First-principles data

formula  space group  functional  result
AuAg4  I4/mmm  EAM (force field)  conventional cell volume 169.5 Å³; number of formula units Z 2; volume per atom 16.95 Å³
Na3BaIO6  C2  r²SCAN  conventional cell volume 363.4 Å³; number of formula units Z 2
BaIn2As2  R-3m  r²SCAN  conventional cell volume (hexagonal axes) 455.4 Å³; number of formula units Z 3; volume per atom 30.36 Å³
Cs3CaF5  Immm  r²SCAN  conventional cell volume 414.2 Å³; number of formula units Z 2; volume per atom 23.01 Å³
TbCr2As2  Pmmn  PBE  conventional cell volume 186.9 Å³; number of formula units Z 2; volume per atom 18.69 Å³
Nb3B4  Immm  PBEsol  conventional cell volume 144.1 Å³; number of atoms in the cell 14
Sc5SiSe3S  Cm  r²SCAN  conventional cell volume (Z = 2) 398.4 Å³
manganese diboride (MnB2)  Pmmn  PET-OMat-S (machine-learned potential)  conventional cell volume (Z = 2) 46.20 Å³; volume per atom 7.700 Å³
PdPt4  C2/m  r²SCAN  conventional cell volume (Z = 2) 152.4 Å³; volume per atom 15.24 Å³
CoAl4  Imma  r²SCAN  conventional cell volume (20 atoms) 304.2 Å³
AgScSe2  Fd-3m  r²SCAN+rVV10  conventional cell volume 1384 Å³; number of atoms in the cell 64
CaAg6O8  Fm-3m  r²SCAN  conventional cell volume 973.8 Å³; number of formula units Z 4; volume per atom 16.23 Å³
Ag2HgSnSe4  I-42m  HSE06  conventional cell volume 453.8 Å³; number of atoms in the cell 16; volume per atom 28.36 Å³
WTaC2  P-3m1  r²SCAN  conventional cell volume (Z = 3) 128.9 Å³; volume per atom 10.74 Å³
Pd5SiAs  P4/mmm  LDA  conventional cell volume (Z = 1) 102.4 Å³
TiMoO2(PO4)2  P4/n  r²SCAN+rVV10  conventional cell volume 317.8 Å³; number of formula units Z 2